Calculated properties

Crystal, Symmetry, Case, Method, Remark, Result
Zn7Mo6O24, No. 2, -, r2SCAN+U, -, net magnetization 0.00 μB/atom
Mg2Rh5SiP2, No. 127, -, DFT-r2SCAN, -, zz component of the P electric-field-gradient tensor in its principal axis system -3.78 ×10²¹ V/m²; phosphorus electric field gradient (EFG) asymmetry parameter 0.13
V3Cr2Fe, No. 123, -, DFT-r2SCAN, -, logarithmic derivative of the magnetic moment with respect to volume 3.12; inverse volume compressibility 134 GPa
MgCdSi2P4, No. 82, point defect In_Cd, DFT-HSE06, -, (+/0) charge transition level above the VBM 2.07 eV; donor ionization energy (+/0) 0.04 eV
trirutile magnesium bismuthate, -, -, r2SCAN+rVV10, -, bulk modulus 147 GPa
Na3LaTb2S6, C2/m, -, DFT-r2SCAN, 4f levels left out, E_above_hull 6 meV/atom; crystal density 4.18 g/cm³
MgPt7Sb2P2, No. 139, -, DFT-r2SCAN, -, wavelength at the reflectance minimum 690 nm; R at the reflectance dip 53 %
CeCrP2N6, C2/c, -, DFT-r2SCAN, -, mean atoms-in-molecules (AIM) charge on Ce 2.20 e; mean atoms-in-molecules (AIM) charge on Cr 1.84 e; mean atoms-in-molecules (AIM) charge on P 3.60 e; mean atoms-in-molecules (AIM) charge on N -1.87 e
PbGe7, No. 121, -, DFT-PBEsol, -, stiffness matrix element C33 94.22 GPa; stiffness matrix element C44 46.45 GPa; Voigt-Reuss-Hill Poisson ratio ν_VRH 0.238; polycrystalline longitudinal sound velocity 4.253 km/s; polycrystalline shear wave velocity 2.494 km/s; Debye temperature from elastic wave velocities 282.3 K
Bi2GeTe4, R3m, -, r2SCAN+D4, -, interlayer sliding barrier 2.42 meV/Å²; interlayer sliding barrier (at the harder gap if there are two) 2.42 meV/Å²
Bi2GaSe4Cl, C2/m, -, r2SCAN+rVV10, -, me* 0.27 m_0
Mg4InSn4, No. 87, -, DFT-r2SCAN, -, mean atoms-in-molecules (AIM) charge on Mg 1.44 e; mean atoms-in-molecules (AIM) charge on In -1.32 e; mean atoms-in-molecules (AIM) charge on Sn -1.11 e
CaO3, No. 41, -, DFT (LDA), -, lowest optical-branch frequency at the BZ center (negative for an imaginary mode) 79.91 cm-1; ε∞ (isotropic average) 3.407; directionally averaged long-wavelength refractive index 1.846
Sr2YNbO6 (strontium yttrium niobate), No. 14, -, DFT-r2SCAN, -, self-trapped electron level depth 1.20 eV; electron self-trapping energy 0.33 eV; Nb-site electron polaron level below the conduction band edge 1.20 eV
Ca3La2, R-3m, at 4 GPa, DFT-r2SCAN, -, a 3.654 Å; unit cell dimension c 45.41 Å; crystal density 3.777 g/cm³; average nearest-neighbor distance 3.597 Å; smallest first-neighbour distance of calcium 3.654 Å; maximum distance from Ca to its first-shell neighbors 3.741 Å
Mn3InC, No. 221, "(110) surface, MnInC termination above 2 Mn and, on the other side, 2 Mn termination above MnInC", DFT-r2SCAN, -, surface energy γ̄ (mean of top and bottom surfaces) 1.81 J/m²; half the trace of the mean surface stress tensor (tensile positive) 1.3 N/m